DFT results

Calculations on orthorhombic Rb2CdCl3F (space group Immm) with HSE06 yield a computed band gap of 4.99 eV.